Simulation summary

TaAg2 (P6/mmm) was studied in SOGGA, where its volume of the conventional unit cell equals 49.36 Å³ and its number of formula units Z equals 1.
Within r²SCAN, CrWPt6 (P-6m2) is found to have a unit cell volume (8 atoms) of 120.8 Å³ and a volume per atom of 15.10 Å³.
Within r²SCAN, rock-salt HfN (Fm-3m) is found to have a unit cell volume (Z = 4) of 91.81 Å³.
Within r2SCAN+SOC, WRu2Ir (Ama2) is found to have a unit-cell volume of 226.4 Å³ and a number of atoms in the cell of 16.
Within r²SCAN, CsNpF8 (P4/nmm) is found to have a unit-cell volume of 342.2 Å³ and a number of formula units Z of 2.
CaIrNiP2 (I-4m2) was studied in r²SCAN, where its unit cell volume equals 150.6 Å³ and its number of formula units Z equals 2.
RbZnP (P-6m2) was studied in HSE06, where its cell volume (3 atoms) equals 79.79 Å³ and its volume per atom equals 26.60 Å³.
Within PBE, HfOS (P2_13) is found to have a unit cell volume of 184.7 Å³ and a number of atoms in the cell of 12.
Nb2I5Cl (P-1) was studied in r2SCAN+rVV10, where its unit cell volume equals 509.0 Å³ and its number of formula units Z equals 2.
Within PBEsol, Al4B3Sb3As4 (R3m) is found to have a unit-cell volume (hexagonal axes) of 884.2 Å³ and a number of formula units Z of 3.
Within r²SCAN, Sc6NS2 (P2_1/c) is found to have a unit cell volume of 324.2 Å³ and a number of formula units Z of 2.
PdPS (Pbcn) was studied in HSE06+D3, where its cell volume V equals 436.6 Å³, its number of formula units Z equals 8 and its volume per atom equals 18.19 Å³.